- HgCl2·H2O [Cmc21]: r2SCAN+rVV10 minimum oxygen–hydrogen bond distance d_min 0.98 Å, minimum hydrogen–chlorine bond distance d_min 2.26 Å, minimum mercury–oxygen bond distance d_min 2.36 Å
- CaMg9Rh2 [I41/amd]: r2SCAN meta-GGA minimum magnesium–rhodium bond distance d_min 2.75 Å, shortest Mg–Mg distance 2.84 Å, minimum calcium–magnesium bond distance d_min 3.63 Å
- La2MgPd4Ge3 [No. 115]: r2SCAN meta-GGA minimum palladium–germanium bond distance d_min 2.48 Å, minimum magnesium–palladium bond distance d_min 2.59 Å, minimum lanthanum–germanium bond distance d_min 3.30 Å
- YAgPd6O8 [No. 200]: r2SCAN meta-GGA minimum palladium–oxygen bond distance d_min 2.05 Å, minimum yttrium–oxygen bond distance d_min 2.39 Å, minimum silver–oxygen bond distance d_min 2.62 Å
- TlMnCl3 [No. 62]: r2SCAN+U minimum manganese–chlorine bond distance d_min 2.53 Å, minimum thallium–chlorine bond distance d_min 3.26 Å
- TaFe4Co [No. 216]: r2SCAN meta-GGA shortest Fe–Fe distance 2.36 Å, minimum iron–cobalt bond distance d_min 2.78 Å, minimum tantalum–iron bond distance d_min 2.78 Å
- La2RhAl7 [P-4m2]: r2SCAN meta-GGA shortest Al–Al distance 2.54 Å, minimum rhodium–aluminum bond distance d_min 2.54 Å, minimum lanthanum–aluminum bond distance d_min 3.26 Å
- LiMnSnS4 [Imma]: r2SCAN meta-GGA minimum lithium–sulfur bond distance d_min 2.40 Å, minimum manganese–sulfur bond distance d_min 2.40 Å, minimum tin–sulfur bond distance d_min 2.53 Å
- AgPd2(PO4)2 [Fddd]: r2SCAN meta-GGA minimum phosphorus–oxygen bond distance d_min 1.53 Å, minimum palladium–oxygen bond distance d_min 2.00 Å, minimum silver–oxygen bond distance d_min 2.29 Å
- Sr2HfNbO6 [No. 225]: r2SCAN meta-GGA minimum niobium–oxygen bond distance d_min 2.01 Å, minimum hafnium–oxygen bond distance d_min 2.06 Å, minimum strontium–oxygen bond distance d_min 2.88 Å
- HfNb3Co8 [No. 156]: r2SCAN meta-GGA shortest Co–Co distance 2.37 Å, minimum niobium–cobalt bond distance d_min 2.74 Å, minimum hafnium–cobalt bond distance d_min 2.81 Å
- C15H11NO4 [No. 2]: r2SCAN+rVV10 minimum hydrogen–oxygen bond distance d_min 0.99 Å, minimum carbon–hydrogen bond distance d_min 1.08 Å, minimum carbon–oxygen bond distance d_min 1.21 Å, minimum carbon–nitrogen bond distance d_min 1.36 Å, shortest C–C distance 1.39 Å
- LaPtCuIn2 [No. 129]: r2SCAN meta-GGA minimum copper–indium bond distance d_min 2.59 Å, minimum platinum–indium bond distance d_min 2.65 Å, minimum lanthanum–platinum bond distance d_min 3.43 Å
- La4Pt2Cu5 [No. 10]: r2SCAN meta-GGA shortest Cu–Cu distance 2.37 Å, minimum platinum–copper bond distance d_min 2.54 Å, minimum lanthanum–copper bond distance d_min 2.97 Å, minimum lanthanum–platinum bond distance d_min 2.99 Å
- Ca3Pd7Ga2 [No. 166]: r2SCAN meta-GGA minimum palladium–gallium bond distance d_min 2.51 Å, shortest Pd–Pd distance 2.73 Å, minimum calcium–palladium bond distance d_min 3.18 Å, minimum calcium–gallium bond distance d_min 3.21 Å
- CrFe2SnC [No. 12]: r2SCAN meta-GGA minimum iron–carbon bond distance d_min 1.97 Å, minimum chromium–carbon bond distance d_min 2.05 Å, minimum chromium–tin bond distance d_min 2.72 Å
- CePd2Al [No. 62]: r2SCAN meta-GGA minimum palladium–aluminum bond distance d_min 2.56 Å, minimum cerium–palladium bond distance d_min 3.04 Å
- BaCuPuO5 [C2/c]: r2SCAN+U minimum copper–oxygen bond distance d_min 1.91 Å, minimum plutonium–oxygen bond distance d_min 2.01 Å, minimum barium–oxygen bond distance d_min 2.59 Å
- BaY4S6 [No. 63]: r2SCAN meta-GGA minimum yttrium–sulfur bond distance d_min 2.65 Å, minimum barium–sulfur bond distance d_min 3.07 Å
- Bi4SiTe7 [No. 164]: r2SCAN+rVV10 minimum silicon–tellurium bond distance d_min 2.95 Å, minimum bismuth–tellurium bond distance d_min 3.05 Å
- Rb3Cu2PdCl9 [No. 164]: r2SCAN+U minimum copper–chlorine bond distance d_min 2.40 Å, minimum palladium–chlorine bond distance d_min 2.43 Å, minimum rubidium–chlorine bond distance d_min 3.41 Å
- InSbSe4 [P2/m]: r2SCAN+rVV10 minimum antimony–selenium bond distance d_min 2.68 Å, minimum indium–selenium bond distance d_min 2.74 Å
- Sr4Al6O12Te [I-43m]: r2SCAN meta-GGA minimum aluminum–oxygen bond distance d_min 1.74 Å, minimum strontium–oxygen bond distance d_min 2.51 Å, minimum strontium–tellurium bond distance d_min 3.38 Å
- CuAuSe3S [P21/m]: r2SCAN meta-GGA minimum copper–sulfur bond distance d_min 2.28 Å, minimum gold–sulfur bond distance d_min 2.38 Å, shortest Se–Se distance 2.40 Å
- Rh3TeBr7 [No. 156]: r2SCAN+rVV10 minimum rhodium–bromine bond distance d_min 2.49 Å, minimum rhodium–tellurium bond distance d_min 2.57 Å
- Gd2Mo2C3 [No. 12]: r2SCAN meta-GGA minimum molybdenum–carbon bond distance d_min 2.06 Å, minimum gadolinium–carbon bond distance d_min 2.47 Å
- Ca3Ni6GaB2 [No. 166]: r2SCAN meta-GGA minimum nickel–boron bond distance d_min 1.99 Å, minimum nickel–gallium bond distance d_min 2.61 Å, minimum calcium–nickel bond distance d_min 2.93 Å, shortest Ca–Ca distance 3.01 Å
- RbAgHCl3 [C2/m]: r2SCAN+rVV10 minimum hydrogen–chlorine bond distance d_min 1.31 Å, minimum silver–chlorine bond distance d_min 2.34 Å, minimum rubidium–chlorine bond distance d_min 3.25 Å
- BaSrInNbO6 [No. 216]: r2SCAN meta-GGA minimum niobium–oxygen bond distance d_min 1.98 Å, minimum indium–oxygen bond distance d_min 2.14 Å, minimum barium–oxygen bond distance d_min 2.92 Å, minimum strontium–oxygen bond distance d_min 2.92 Å
- La4RhCu [No. 11]: r2SCAN meta-GGA minimum lanthanum–rhodium bond distance d_min 2.81 Å, minimum lanthanum–copper bond distance d_min 2.96 Å
- RaSrPdF6 [No. 41]: r2SCAN meta-GGA minimum palladium–fluorine bond distance d_min 1.98 Å, minimum strontium–fluorine bond distance d_min 2.54 Å, minimum radium–fluorine bond distance d_min 2.68 Å
- La4Bi2AsTe [No. 10]: r2SCAN+rVV10 minimum lanthanum–arsenic bond distance d_min 3.14 Å, minimum lanthanum–bismuth bond distance d_min 3.22 Å, minimum lanthanum–tellurium bond distance d_min 3.25 Å